Calculated properties

crystal; space group; method; adsorption energy of H in the RPA [eV]; adsorption energy of CO in the RPA [eV]; adsorption energy of H less that of CO in the RPA [eV]
CuPdLa(0001); P-62m, hexagonal; RPA, on RPBE's structures; -0.86; -1.59; 0.74